Calculations on orthorhombic RaEuTa$_{2}$O$_{7}$ (space group Immm) with DFT (r2SCAN) yield an electric field gradient (EFG) V$_{zz}$ at radium nuclei of -38.2 ×10²¹ V/m², an asymmetry parameter η of the Ra EFG tensor of 0.23, an electric field gradient (EFG) V$_{zz}$ at tantalum nuclei of -14.8 ×10²¹ V/m², an asymmetry parameter η of the Ta EFG tensor of 0.50, a Ta quadrupolar coupling constant C$_{Q}$ (absolute value) of 1132 MHz and a highest zero-field quadrupole resonance frequency of the Ta nuclei of 236 MHz.

With DFT (r2SCAN), we obtain for the (0001) surface of Lu2In (space group P63/mmc) (ending in half a plane of Lu over LuIn) a work function of 2.99 eV.